First-principles data

trigonal silver antimony telluride (AgSbTe$_2$) (P-3m1, no. 164)
functional: BEEF-vdW
mean density of states in a window of roughly ±0.4 eV centred on E$_F$: 0.503 states/eV per atom

orthorhombic AmBrCl (Pnma, no. 62)
functional: r²SCAN+rVV10
energy above the ground-state hull: 0.0 meV per atom
crystal binding energy relative to isolated atoms: 4.18 eV per atom
D$_{calc}$: 7.63 g/cm^3
formation energy E$_f$ calculated with spin–orbit coupling (SOC): -2.296 eV per atom

rhombohedral Sr$_2$Au$_6$GaSi (R-3m, no. 166)
functional: r²SCAN
electric field gradient (EFG) V$_{zz}$ at strontium nuclei: -1.31 ×10²¹ V/m²
EFG asymmetry parameter η at the Sr site: 0.00
absolute value of eQV_zz/h at the strontium nucleus: 9.64 MHz
highest NQR transition frequency for Sr: 1.61 MHz
electric field gradient (EFG) V$_{zz}$ at gallium nuclei: -5.27 ×10²¹ V/m²
EFG asymmetry parameter η at the Ga site: 0.00

LaPt3P (P4mm)
functional: OFR2
ΔH$_f$: -1.07 eV per atom